Calculated properties

* PtNi3Al4 (space group Pm, #6): GGA-PBE cell volume V 104.3 Å³, number of formula units Z 1
* NbMn2Al (space group Fm-3m): SevenNet-0 (machine-learned potential) cell volume V (16 atoms) 216.4 Å³
* BaEr2CuO5 (space group Pnma, #62): r²SCAN+U cell volume V (36 atoms) 479.5 Å³, volume per atom 13.32 Å³
* Li3BS3 (space group Pnma, #62): r²SCAN+rVV10 cell volume V 495.9 Å³, number of formula units Z 4